DFT results

RPA, on RPBE's structures run on TiVC2(10-14) surface in R-3m, sites: 1 finished: E_ads(H) from the RPA = 0.00 eV
the study of adsorption in the RPA (on RPBE's orbitals and r2SCAN's structures) run on Ca2BiO2(AsO4) in Cmc21, (010)-oriented surface, sites: 1 finished: E_ads(H) from the RPA = 1.23 eV